r2SCAN+U gives MgVO₃ in Cmcm, #63 an energy release (−ΔE) for reaction with water ice of 0.30 eV per molecule.